DFT results

C₅TaZr₄ (I4/m) by PBEsol => N(E) within ~0.2 eV of EF 0.207 states/eV per atom, G_Hill 190.1 GPa, modulus of elasticity (Hill average) 457.7 GPa, elastic stiffness coefficient c11 535.1 GPa, elastic stiffness coefficient c12 129.6 GPa, elastic stiffness coefficient c13 110.6 GPa
MgZrZn2 (P4/mmm) by LDA => N(E) within ~0.2 eV of EF 0.530 states/eV per atom, mean Fermi velocity ⟨vF⟩ 5.035 10⁵ m/s
BMg₂Pt₄Sc₂ (I4/mmm) by PBEsol => N(E) within ~0.2 eV of EF 0.457 states/eV per atom
Ca₂GeP₂Pd₄Si (Amm2) by PBEsol => N(E) within ~0.2 eV of EF 0.421 states/eV per atom, G_Hill 43.03 GPa, modulus of elasticity (Hill average) 115.0 GPa, Poisson's ratio (Hill) 0.337, vL (polycrystal) 5.163 km s⁻¹, speed of sound (shear waves, polycrystal) 2.563 km s⁻¹
Sn2Hg2SeTe3 (Cmmm) by PBEsol => N(E) within ~0.2 eV of EF 0.351 states/eV per atom
CrMo₃ (Pm3̄n) by LAK => N(E) within ~0.2 eV of EF 0.516 states/eV per atom
Sb₂Sn₃ (P3̄m1) by PBEsol => N(E) within ~0.2 eV of EF 0.476 states/eV per atom, orientationally averaged unscreened plasma frequency 6.598 eV, intraband plasma frequency ωp (E ∥ ab) 7.093 eV, Drude plasma energy ħω_p along the c axis 5.474 eV, ⟨ρλ⟩ (orientational average) 11.63 10⁻¹⁶ Ω m², ρλ figure of merit for basal-plane transport 10.40 10⁻¹⁶ Ω m²
Hf₃Pb (Cmcm) by LDA => N(E) within ~0.2 eV of EF 0.789 states/eV per atom
Au₅Mn (P6̄2m), [0001], [11̄00] shear strain component = +2.25% by PBEsol => N(E) within ~0.2 eV of EF 0.434 states/eV per atom, spin polarization ratio near the Fermi energy -30.87 %, maximum local spin moment 4.086 μ_B, elastic strain energy 0.995 meV atom⁻¹, shearing stress 0.807 GPa
GaMnOs₆ (P6̄m2), at the lattice parameters of MnNi₆Ga by HISS => N(E) within ~0.2 eV of EF 0.620 states/eV per atom
Cu₅PtTaTi (Pmm2), (001) plane strained biaxially by -1.2% by HSE06 => N(E) within ~0.2 eV of EF 0.501 states/eV per atom
MgRh4Zn3 (R-3m), (11-20) surface, 4.2 Å film by N12 (remark: doubtful) => N(E) within ~0.2 eV of EF 1.605 states/eV per atom